crystal & symmetry & system & theory & remark & result \\
\hline
amorphous La$_2$Si$_2$O$_7$ & - & Cu substitutional on Si ($\mathrm{Cu_{Si}}$) & DFT-HSE06 & this method missed its lab check; a learned potential made the glass; only 3 of 6 sites gave a value & standard deviation of the vertical -1 → 0 trap level above the valence band edge, taken over sites 0.09 eV \\
Ti$_4$GaAs & #124 & - & DFT-r2SCAN & - & 3d orbital population per Ti atom (occupied states) 3.0; titanium 3d band centre (filled states only, Fermi level at zero) -1.22 eV; 4s orbital population per Ga atom (occupied states) 1.1; gallium 4s band centre (filled states only, Fermi level at zero) -6.80 eV; 4p orbital population per Ga atom (occupied states) 2.7; gallium 4p band centre (filled states only, Fermi level at zero) -2.60 eV \\
MgCdGe2Bi2As2 & C2 & - & TM & doubtful: it includes the strain energy of another functional's geometry & formation energy from the elements 0.1 eV per atom \\
Mn$_2$FeOsO$_6$ & #146 & - & r²SCAN+U & - & bulk modulus B$_0$ 185 GPa \\
Mn$_3$(P$_2$O$_7$)$_2$ & #2 & - & r²SCAN+U & - & total magnetic moment per atom 0.0 μB per atom \\
Al$_x$Ga$_{1-x}$N (x = 0.625)/Al$_x$Ga$_{1-x}$N (x = 0.125) heterostructure, pseudomorphic on AlN(0001) & - & - & HSE06+SOC & this method failed a lab check: barrier for holes & valence band offset (Al$_{0.625}$Ga$_{0.375}$N relative to Al$_{0.125}$Ga$_{0.875}$N) -0.488 eV \\
zinc-blende InP & #216 & interstitial Ag ($\mathrm{Ag_{i}}$) & DD-RSH-CAM & - & trap depth E$_c$ − E$_t$ (+1/0) 0.00 eV \\
ordered Ta$_{0.4375}$Nb$_{0.5625}$ & #221 & neutral Ta vacancy ($\mathrm{V_{Ta}}$) (site 1 of 3), in the niobium-rich limit, using a cell of 32 atoms & rev-vdW-DF2 & doubtful: it includes the strain energy of another functional's geometry & formation energy 2.5 eV \\
PuMnGe & P63/mmc & - & DFT-r2SCAN & - & formation energy from the elements -0.5 eV per atom \\
dittmarite-type KMnPO$_4$·H$_2$O & - & - & r²SCAN+SOC & - & magnetocrystalline anisotropy constant 0.031 MJ/m³; magnetocrystalline anisotropy energy 0.023 meV per magnetic atom \\
C$_7$H$_5$N & #7 & - & r²SCAN+rVV10 & - & phonon free energy at 50 K 206 meV atom⁻¹; phonon free energy at 100 K 205 meV atom⁻¹; phonon free energy at 200 K 199 meV atom⁻¹; phonon free energy at 298 K 190 meV atom⁻¹; phonon free energy at 600 K 142 meV atom⁻¹; phonon free energy at 1000 K 41 meV atom⁻¹ \\
Ca16V15MoO48 & P-1 & - & r²SCAN+U & - & G-modulus 104 GPa; Young's modulus of elasticity 262 GPa \\
AlB2-type YSi$_2$(10-10)/ZnSb(100) junction & - & - & r²SCAN+rVV10 & - & shortest distance across the interface 2.41 Å; interface dipole potential -0.21 eV \\
HfFeGe$_2$ & #55 & - & DFT-r2SCAN & - & volume 16 A^3/atom \\
BaNiC$_2$ & #129 & - & DFT-r2SCAN & - & total magnetic moment per atom 0.0 μB per atom \\
K$_3$InAs$_2$ & #72 & - & DFT-HSE06 & - & computed band gap 1.3 eV \\
Fr$_3$NpF$_6$ & #12 & - & r²SCAN+U & - & E_above_hull 11 meV atom⁻¹; crystallographic density D$_x$ 6.35 g/cm3 \\
amorphous Y-Hf-O (cation ratio Y:Hf = 64:36) & - & - & r²SCAN+rVV10 & a learned potential made the glass; this method failed its lab check; its conductivities tend to be low & vibrational thermal conductivity at 600 K in the Allen–Feldman model 0.990 W m⁻¹ K⁻¹ \\
CsRbCoBr4 & P21/m & - & r²SCAN+U+rVV10 & - & asymptotic Curie temperature -8.2 K \\
LaAu3Ge & Cm & (11-1) surface, ending in half a plane of Au over Au and Ge & DFT-r2SCAN & - & work function Φ 4.5 eV \\
Zn4SiO6 & I-4 & - & DFT-HSE06 & - & computed smallest direct band-gap energy E$_g$,dir 3.67 eV; crystallographic density D$_x$ 5.01 g/cm3; energy above the convex hull of competing phases 110 meV atom⁻¹ \\
TaPdNiTe$_3$ & - & neutral Te vacancy ($\mathrm{V_{Te}}$) (next to 3 Pd and 1 Ta) in a sheet, 36 atoms per supercell & HSE03 & doubtful & work function Φ 4.6 eV \\
Zr$_3$CoRh$_2$ & #65 & - & DFT-r2SCAN & - & electronic DOS at the Fermi energy 0.64 per eV per atom \\
Zr$_4$Ti$_2$In$_3$C$_3$ & #15 & - & DFT-r2SCAN & - & ρλ along the worst axis 87.7 ×10⁻¹⁶ Ω m² \\
SO$_3$ (100) & #14 & a half layer of O termination above a half layer of S, a half layer of O, a half layer of S, a half layer of O and 2 O, from the bulk band edges & r²SCAN+rVV10 & - & conduction band minimum below the vacuum level 3.6 eV \\
ZrOS(100)/LaOS(201) junction & - & - & r²SCAN+rVV10 & - & separation work 1.69 J/m^2; shortest distance across the interface 1.95 Å; interface dipole potential 0.558 eV \\
Tl$_2$MnCr$_2$Se$_6$ & #12 & - & DFT-r2SCAN & - & site-projected magnetic moment of Mn 3.50 Bohr magnetons; site-projected magnetic moment of Cr 2.93 Bohr magnetons \\
Sc$_3$Mn$_2$RhSi$_3$ & #38 & - & DFT-r2SCAN & - & G-modulus 78.2 GPa; Young's modulus of elasticity 190 GPa; Poisson's ratio ν 0.22; crystallographic density D$_x$ 4.88 g/cm3; B 111 GPa; universal anisotropic index 0.22 \\
Y$_5$Ge$_3$ on top of AlGaAs$_2$(001) & - & - & DFT-r2SCAN & - & interfacial energy σ -0.78 J/m^2 \\
Pd$_3$GeBi$_2$ & #36 & - & DFT-r2SCAN & - & absolute value of the nuclear quadrupole coupling constant of bismuth 393 MHz; highest NQR transition frequency for Bi 63.1 MHz \\
NbNiGa & #216 & - & DFT-r2SCAN & - & mean energy of the longitudinal polar phonons 38 meV \\
Ti$_2$TaVN$_2$ & #99 & - & DFT-r2SCAN & - & spectral reflectance at 589 nm 53.62 %; 589 nm refractive index 2.839; 193 nm refractive index 1.670 \\